CaS₂C₂N₂ in C2/c, no. 15, point defect Si_{N}, μi fixed by the host's decomposition phases by r2SCAN with HSE06 band edges → E_form at the VBM (q = +3) 4.67 eV, E_form at the VBM (q = +2) 5.36 eV, E_form at the VBM (q = +1) 6.11 eV, E_form at the VBM (q = 0) 7.52 eV, E_form at the VBM (q = -1) 10.42 eV
AlZnAsSe in R3m, no. 160, point defect In_{Zn}, defect formation energy minimized over growth conditions by r2SCAN with HSE06 band edges → E_form at the VBM (q = +1) -0.78 eV, E_form at the VBM (q = -1) 3.70 eV
Nb3SBr7 in P3m1, interstitial H, in the growth that favours it most by r2SCAN+rVV10 with HSE06 band edges → E_form at the VBM (q = +1) 0.78 eV, E_form at the VBM (q = 0) 1.44 eV, E_form at the VBM (q = -1) 2.77 eV
Al₂CuAgTe₄ in I4̄2m, no. 121, point defect Ag_{Cu}, defect formation energy minimized over growth conditions by r2SCAN+rVV10 with HSE06 band edges → E_form at the VBM (q = 0) 0.17 eV